First-principles data

At the PET-MAD-S 1.6 (machine-learned potential) level, SnTe2 in No. 205 shows a unit-cell volume of 439.6 Å³ and a number of atoms in the cell of 12. At the HSE06 level, Mg5S2SeTe2 in No. 160 shows a unit-cell volume (hexagonal axes) of 826.1 Å³ and a number of formula units Z of 3. According to r2SCAN, Ba2GaZn in No. 11 has a unit-cell volume of 275.5 Å³, a number of formula units Z of 2 and a volume per atom of 34.44 Å³. According to PBEsol, HfO4Sn in No. 109 has a unit-cell volume (24 atoms) of 295.6 Å³. At the MACE-MPA-0 (machine-learned potential) level, Cu2GaScO4 in P-3m1 shows a unit-cell volume of 99.35 Å³ and a number of formula units Z of 1. According to r2SCAN, La2Ru3Si6Y in No. 12 has a unit-cell volume (Z = 2) of 452.0 Å³. At the r2SCAN level, IrMnRh in No. 62 shows a unit-cell volume of 165.2 Å³ and a number of atoms in the cell of 12. At the r2SCAN level, K2N2Si in No. 122 shows a unit-cell volume of 1283 Å³, a number of atoms in the cell of 80 and a volume per atom of 16.04 Å³. According to MACE-MPA-0 (machine-learned potential), Co3Ge2SiTi3 in No. 174 has a unit-cell volume of 121.9 Å³ and a number of formula units Z of 1. According to r2SCAN, O6Sr2VY in No. 14 has a unit-cell volume of 263.8 Å³ and a number of formula units Z of 2. According to Stillinger-Weber (force field), Cd4STe3 in Pm has a unit-cell volume (8 atoms) of 251.9 Å³ and a volume per atom of 31.49 Å³. At the r2SCAN level, stannite-type CdCu2S4Sn shows a unit-cell volume (Z = 2) of 339.1 Å³ and a volume per atom of 21.19 Å³. At the r2SCAN level, InSY2 in No. 194 shows a unit-cell volume of 202.0 Å³ and a number of atoms in the cell of 8. According to PBEsol, RbSnBr3 in Pm-3m has a unit-cell volume (5 atoms) of 191.7 Å³ and a volume per atom of 38.34 Å³. At the PBEsol level, O5Ta2 in No. 65 shows a unit-cell volume of 191.3 Å³ and a number of formula units Z of 2. At the r2SCAN level, F9Fr3Hg2 in No. 164 shows a unit-cell volume (Z = 1) of 297.6 Å³.